First-principles data

At the DFT-HSE06 level, Pd3Ir2 (C2/m, No. 12) shows a volume of the conventional unit cell (10 atoms) of 144.5 Å³.

According to DFT-r2SCAN, LaScO3 (P3m1) has a conventional cell volume (5 atoms) of 69.44 Å³.

At the PET-MAD-S 1.6+D3(BJ) (machine-learned potential) level, ZnHgSeTe (R3m, No. 160) shows a conventional cell volume (hexagonal axes) of 340.2 Å³ and a number of formula units Z of 3.

At the DFT-PBEsol level, Al4ScP3Se3 (Pmm2, No. 25) shows a cell volume of 257.6 Å³, a number of atoms in the cell of 11 and a volume per atom of 23.42 Å³.